DFT results

WC predicts that CoSn in Pm-3m has a cell volume V (2 atoms) of 30.09 Å³.

DFT-PBE predicts that ScIn2Al3N6 in Cm has a cell volume V (Z = 2) of 311.0 Å³.

DFT (r2SCAN) predicts that Ir2AgP2Cl in No. 129 has a cell volume V of 239.0 Å³ and a number of formula units Z of 2.

r2SCAN+rVV10 predicts that NaTlO in R-3m has a cell volume V (hexagonal axes) of 330.1 Å³, a number of atoms in the cell of 18 and a volume per atom of 18.34 Å³.

DFT (r2SCAN) gives Sr2YAlO5 in No. 60 a cell volume V (Z = 8) of 1101 Å³.

DFT-PBEsol gives BaCdCu2Hg in F222 a cell volume V (Z = 4) of 443.7 Å³.

EAM (force field) predicts that FeCu2Al4 in I4/mmm has a cell volume V of 216.0 Å³ and a number of formula units Z of 2.

DFT (r2SCAN) predicts that TiCoP in No. 62 has a cell volume V (Z = 4) of 143.9 Å³.

DFT-PBEsol predicts that Hg5S3Se2 in No. 160 has a cell volume V (hexagonal axes, 30 atoms) of 806.7 Å³.

MACE-MPA-0 (machine-learned potential) predicts that Ni4InSb in No. 216 has a cell volume V (24 atoms) of 347.0 Å³.

DFT-PBE predicts that LaYCr2O6 in No. 146 has a cell volume V (hexagonal axes, Z = 3) of 348.0 Å³.

DFT (r2SCAN) predicts that Pd5Te7 in No. 12 has a cell volume V of 585.1 Å³ and a number of formula units Z of 2.

DFT (r2SCAN) gives TlBe2F5 in No. 150 a cell volume V of 114.2 Å³, a number of atoms in the cell of 8 and a volume per atom of 14.28 Å³.

MACE-MPA-0 (machine-learned potential) predicts that YCuSnS3 in No. 40 has a cell volume V of 535.2 Å³, a number of formula units Z of 4 and a volume per atom of 22.30 Å³.

r2SCAN+rVV10 gives U2N3I3 in No. 6 a cell volume V (8 atoms) of 183.3 Å³ and a volume per atom of 22.91 Å³.

EAM (force field) gives CoPt3Al12 in No. 123 a cell volume V of 244.6 Å³ and a number of atoms in the cell of 16.